crystal  symmetry  theory  result
CaPd$_2$Bi$_3$  Pmc2$_1$, No. 26  r2SCAN+rVV10  energy of formation -0.47 eV per atom
Mn$_2$VF$_6$  P4$_2$/mnm, No. 136  HSE06  calculated band gap 3.04 eV